According to DFT (r2SCAN), AlZnPt2Ca (I-4m2) has a unit cell volume (Z = 2) of 185.9 Å³.
According to DFT (r2SCAN), Sn2CSi5 (Cmm2) has a volume of the conventional unit cell (16 atoms) of 326.0 Å³.
According to DFT (r2SCAN), VRb2Se3 (C2/m) has a unit cell volume of 821.8 Å³ and a number of atoms in the cell of 24.
At the DFT-PBE level, Cd2CaSb2 (P-3m1) shows a unit-cell volume (5 atoms) of 147.5 Å³.
At the DFT (r2SCAN) level, TaNbP2 (Imm2) shows a volume of the unit cell (8 atoms) of 126.7 Å³.
According to DFT (r2SCAN), LaSm3Bi8O18 (P1) has a unit-cell volume (30 atoms) of 488.4 Å³.
According to PET-OMAD-S (machine-learned potential), Al2SrBa (Cmcm) has a volume of the conventional unit cell of 624.6 Å³ and a number of formula units Z of 4.
According to hybrid DFT (HSE06), Ga4AlAs5 (I-4) has a volume of the unit cell of 458.9 Å³ and a number of formula units Z of 2.
According to DFT (r2SCAN), MoRbB3O8 (P1) has a cell volume V (Z = 1) of 199.3 Å³.
At the DFT-PBEsol level, CsCl-type ZrCu shows a cell volume of 33.55 Å³, a number of formula units Z of 1 and a volume per atom of 16.77 Å³.
At the DFT-PBEsol level, SnCuO3 (R32) shows a unit cell volume (hexagonal axes) of 338.3 Å³ and a number of atoms in the cell of 30.
At the MACE-MPA-0 (machine-learned potential) level, TaNb2N3 (P-6m2) shows a unit-cell volume of 65.43 Å³ and a number of formula units Z of 1.
At the DFT (r2SCAN) level, Ti3Ta2CN4 (P3m1) shows a volume of the unit cell (Z = 1) of 103.7 Å³.
At the r2SCAN+rVV10 level, Ho2BaS4 (Pnma) shows a volume of the conventional unit cell (Z = 4) of 702.8 Å³.
At the DFT-PBEsol level, MgK2Cl2Br2 (I4/mmm) shows a volume of the conventional unit cell (Z = 2) of 396.2 Å³.
According to MEAM (force field), CuCo (R-3m) has a unit cell volume (hexagonal axes, 6 atoms) of 69.65 Å³.
According to DFT (r2SCAN), ZnCo2O4 (Fd-3m) has a cell volume of 523.6 Å³, a number of formula units Z of 8 and a volume per atom of 9.350 Å³.
According to DFT (r2SCAN), VBaO3Cl (Pnma) has a conventional cell volume of 409.4 Å³ and a number of formula units Z of 4.
At the hybrid DFT (HSE06) level, InGa3NAs3 (Amm2) shows a volume of the unit cell (16 atoms) of 336.4 Å³ and a volume per atom of 21.02 Å³.
According to DFT (r2SCAN), Fe2AlB2 (P4/mbm) has a unit cell volume of 87.90 Å³ and a number of formula units Z of 2.
At the PET-OMat-S (machine-learned potential) level, Ni5Co2Fe (Cmmm) shows a unit cell volume of 174.5 Å³, a number of atoms in the cell of 16 and a volume per atom of 10.91 Å³.
At the MACE-MPA-0 (machine-learned potential) level, BAlSb2 (P-4m2) shows a conventional cell volume (Z = 1) of 95.06 Å³.
According to GFN1-xTB (tight binding), Al2Ga2InP5 (Cm) has a cell volume of 451.0 Å³, a number of formula units Z of 2 and a volume per atom of 22.55 Å³.
According to DFT (r2SCAN), Pt2Rh3Fe2 (C2/m) (remark: not the ground state) has a cell volume (Z = 2) of 195.8 Å³.